Pd₅ZnP in P4/mmm
functional: DFT-r2SCAN
pressure coefficient dω/dp of the highest optical phonon: 3.9 cm-1/GPa
mode gamma of the highest-energy phonon: 2.12
lowest mode Grüneisen parameter γ_i, excluding modes below 50 cm-1: 2.1
K: 175 GPa